Crystal & Space group & Functional & Result & experiment \\
\hline
Tl2AcBiS4 & P2/m & r2SCAN+rVV10 & energy above hull (E$_{hull}$) 41 meV atom⁻¹; cohesion energy 4.02 eV/atom; density ρ 7.01 g/cm3; SOC-corrected formation energy -1.016 eV/atom & - \\
orthorhombic V$_{2}$O$_{5}$ & Pnma & r2SCAN+rVV10 & energy above hull (E$_{hull}$) 55 meV atom⁻¹; cohesion energy 5.90 eV/atom; density ρ 3.00 g/cm3 & V2O5 (Pmmn): cohesive energy = 5.68 eV per atom (atomization enthalpy at 298 K, from measured heats, thermochemical cycle); V2O5 (orthorhombic, Pmmn): density = 3.35 g/cm³ (theoretical density) \\
monoclinic ordered K$_{1.5}$Na$_{0.5}$PaSe$_{3}$ & C2/m & r2SCAN+rVV10 & energy above hull (E$_{hull}$) 34 meV atom⁻¹; cohesion energy 4.43 eV/atom; density ρ 4.97 g/cm3; SOC-corrected formation energy -1.606 eV/atom & - \\
C9H12N6OS & P-1 & r2SCAN+rVV10 & energy above hull (E$_{hull}$) 146 meV atom⁻¹; cohesion energy 4.72 eV/atom; density ρ 1.54 g/cm3 & - \\
monoclinic LiHCl$_{2}$ & Cm & r2SCAN+rVV10 & energy above hull (E$_{hull}$) 38 meV atom⁻¹; cohesion energy 2.99 eV/atom; density ρ 1.72 g/cm3 & - \\
orthorhombic Cd$_{3}$AsCl$_{3}$ & Pnma & r2SCAN+rVV10 & energy above hull (E$_{hull}$) 11 meV atom⁻¹; cohesion energy 2.53 eV/atom; density ρ 4.61 g/cm3 & - \\
trigonal IrScBiO$_{6}$ & P$\bar{3}$1c & r2SCAN & energy above hull (E$_{hull}$) 39 meV atom⁻¹; cohesion energy 5.12 eV/atom; density ρ 7.64 g/cm3; SOC-corrected formation energy -1.682 eV/atom & - \\
monoclinic UThBa$_{2}$S$_{6}$ & P2$_{1}$/c & r2SCAN+rVV10 & energy above hull (E$_{hull}$) 37 meV atom⁻¹; cohesion energy 5.77 eV/atom; density ρ 5.39 g/cm3; SOC-corrected formation energy -2.242 eV/atom & - \\